formula & symmetry & case & functional & result \\
\hline
Mn2V3AlS8 & R-3m & - & r²SCAN & density 3.472 g/cm³; mean distance to the nearest neighbour 2.391 Å; lattice constant a 7.121 Å; lattice constant c 17.84 Å; mean distance from the V site to its 6 nearest neighbours 2.447 Å \\
Hf$_4$Co$_2$NiPt & #6 & periodic 1/1 multilayer & r²SCAN & density 13.74 g/cm³; mean distance to the nearest neighbour 2.634 Å; lattice constant a 5.188 Å; lattice constant b 4.118 Å; lattice constant c 6.481 Å; β of the conventional cell 108.7 ° \\
Be$_{12}$GeSi$_8$B$_3$C$_9$N$_3$ & #157 & - & r²SCAN & density 3.09 g/cm³; energy above competing phases 97 meV/atom; cohesive energy 5.56 eV/atom \\
Ta3Fe3Ni3Al2Ga & Imm2 & - & r²SCAN & density 10.63 g/cm³; mean distance to the nearest neighbour 2.567 Å; lattice constant a 4.203 Å; lattice constant b 12.61 Å; lattice constant c 5.953 Å; mean distance from Al to its 8 nearest neighbours 2.569 Å \\